When RuTe$_2$ in Pnnm (in the FeTe$_2$ lattice) is calculated with PBEsol, the mean distance to the closest neighbouring atom is 2.533 Å and the Ru-site bond length averaged over the 6 nearest neighbours is 2.550 Å.
When the (100) AlIn$_4$P$_2$As$_3$ surface in C2 (4.7-Å-thick slab) is calculated with PBEsol, the mean distance to the closest neighbouring atom is 2.518 Å, the vertical distance between the film's topmost and bottommost nuclei is 3.829 Å and the shortest interatomic distance is 2.366 Å.